compound & symmetry & theory & result \\
\hline
Ga2AlAs3 & I-4m2 & DFT (PBEsol) & volume of the unit cell (12 atoms) 276.1 Å³ \\
HfZr2Se6 & P-31m & vdW-DF-C09 & volume of the unit cell (9 atoms) 220.6 Å³ \\
trigonal tellurium & P3$_{1}$21 & DFT (PBE) & volume of the unit cell (3 atoms) 106.1 Å³; volume per atom 35.38 Å³ \\
RbLiCdS2 & P3m1 & DFT-LDA & volume of the unit cell (Z = 1) 114.0 Å³ \\
Al$_{2}$Cu$_{2}$NiRhTa$_{2}$ & P-4m2 & PET-OMat-S (machine-learned potential) & volume of the unit cell (Z = 1) 113.7 Å³ \\
Ta3VC4 & Cmmm & DFT (PBEsol) & volume of the unit cell (Z = 2) 167.5 Å³ \\
La4C2N5 & C2/m & DFT (PBE) & volume of the unit cell 326.3 Å³; number of atoms in the cell 22 \\
ZrRe2 & P63/mmc & r2SCAN meta-GGA & volume of the unit cell (Z = 4) 208.1 Å³ \\
InLuSr$_{2}$Te$_{4}$ & P2/m & mBEEF & volume of the unit cell 281.6 Å³; number of atoms in the cell 8 \\
K$_{6}$Si$_{2}$OS$_{6}$ & P2$_{1}$/c & r2SCAN+rVV10 & volume of the unit cell (Z = 2) 773.1 Å³ \\
Ba2LuGa3O8 & P4/mmm & r2SCAN+rVV10 & volume of the unit cell 176.5 Å³; number of formula units Z 1 \\
RhCuIr$_{2}$Ba$_{2}$B$_{4}$ & C222 & SCAN+rVV10 & volume of the unit cell (20 atoms) 337.7 Å³ \\